According to r²SCAN, Hf2CuIn (space group P4/mmm) has a mean Bader basin volume (Hf) of 16.9 Å³, a mean Bader basin volume (Cu) of 17.9 Å³ and a mean Bader basin volume (In) of 24.0 Å³. According to r²SCAN, CmO(OH) (space group P21/m) has a mean Bader basin volume (Cm) of 17.5 Å³, a mean Bader basin volume (O) of 14.5 Å³ and a mean Bader basin volume (H) of 2.8 Å³. At the r²SCAN level, NiPd2Ga8 (space group C2/m) shows a mean Bader basin volume (Ni) of 13.9 Å³, a mean Bader basin volume (Pd) of 18.9 Å³ and a mean Bader basin volume (Ga) of 15.4 Å³. According to r²SCAN, ZrAu2Zn8 (space group Immm) has a mean Bader basin volume (Zr) of 14.4 Å³, a mean Bader basin volume (Au) of 22.3 Å³ and a mean Bader basin volume (Zn) of 14.8 Å³. According to r²SCAN, BaCu2As2 (space group I4/mmm) has a mean Bader basin volume (Ba) of 25.8 Å³, a mean Bader basin volume (Cu) of 14.2 Å³ and a mean Bader basin volume (As) of 25.0 Å³. According to r²SCAN, LaPd3O4 (space group Pm-3n) has a mean Bader basin volume (La) of 16.8 Å³, a mean Bader basin volume (Pd) of 15.3 Å³ and a mean Bader basin volume (O) of 10.2 Å³. At the r2SCAN+rVV10 level, K3UTe4 (space group P2/c) shows a mean Bader basin volume (K) of 23.0 Å³, a mean Bader basin volume (U) of 22.4 Å³ and a mean Bader basin volume (Te) of 54.1 Å³. According to r2SCAN+rVV10, La2YBi3 (space group I4/mmm) has a mean Bader basin volume (La) of 24.6 Å³, a mean Bader basin volume (Y) of 18.7 Å³ and a mean Bader basin volume (Bi) of 46.8 Å³.